formula; symmetry; functional; result
SnAs2Te4; R-3m; DFT (LDA); "volume of the conventional unit cell (hexagonal axes) 579.3 Å³; number of formula units Z 3; volume per atom 27.59 Å³"
RhAl3; P63/mmc; DFT-PBEsol; "volume of the conventional unit cell 121.0 Å³; number of formula units Z 2"
Ti3Mo2Cu5; P3m1; DFT-PBEsol; "cell volume 137.4 Å³; number of formula units Z 1; volume per atom 13.74 Å³"
Ta2N; I41/amd; SevenNet-l3i5 (machine-learned potential); "unit cell volume 163.1 Å³; number of formula units Z 4"
Zr2NiAu; Pmc21; DFT-HSE06; unit-cell volume (8 atoms) 147.8 Å³
Ag3OsI2F6; C2/m; DFT-r2SCAN; "cell volume 497.5 Å³; number of formula units Z 2"
BaVZnF6; P312; DFT-HSE06; cell volume (Z = 1) 144.3 Å³
SbIn3S6; P21/m; DFT-PBEsol; "unit cell volume 454.9 Å³; number of atoms in the cell 20; volume per atom 22.74 Å³"
Zn2PCl; P3m1; DFT (LDA); "conventional cell volume 83.49 Å³; number of formula units Z 1; volume per atom 20.87 Å³"
TaPt5; Cmmm; EAM (force field); "conventional cell volume 186.6 Å³; number of atoms in the cell 12; volume per atom 15.55 Å³"
AgZnInTe3; I-42d; DFT-HSE06; "cell volume 1554 Å³; number of formula units Z 8"
Mg2Cd3S3Se2; Imm2; DFT-r2SCAN; "unit cell volume 511.7 Å³; number of formula units Z 2"
MoSeTe; Pm; rev-vdW-DF2; "volume of the unit cell 276.1 Å³; number of atoms in the cell 12"
La2AuAg3; Pmm2; DFT-r2SCAN; "cell volume 148.1 Å³; number of atoms in the cell 6; volume per atom 24.69 Å³"
ordered Ge0.75Si0.25; Cm; DFT-PBEsol; "cell volume V 531.5 Å³; number of atoms in the cell 24"
ZrSiS; P4/nmm; DFT-PBEsol; unit cell volume (Z = 2) 99.52 Å³
SeO2; C2/c; PET-OMat-S+D3(BJ) (machine-learned potential); unit cell volume (12 atoms) 187.1 Å³
RuAl2; I4/mmm; PET-OMAD-S+D3(BJ) (machine-learned potential); "unit cell volume 79.43 Å³; number of atoms in the cell 6"
La6MnSn2S14; P3; DFT-r2SCAN; "unit cell volume 562.8 Å³; number of formula units Z 1; volume per atom 24.47 Å³"
MgIn2S4; P4122; r²SCAN+rVV10; "unit cell volume (Z = 4) 616.8 Å³; volume per atom 22.03 Å³"
AgTe2; Pa-3; r²SCAN+rVV10; "conventional cell volume 337.1 Å³; number of formula units Z 4"
ReTiSe4; Cmmm; PET-OMat-S (machine-learned potential); "conventional cell volume 264.1 Å³; number of atoms in the cell 12; volume per atom 22.01 Å³"
Cd3Zn2Se2Te3; Imm2; DFT-PBEsol; unit cell volume (20 atoms) 581.0 Å³
B2 ErAu; -; HSE06+D3; unit cell volume (2 atoms) 42.44 Å³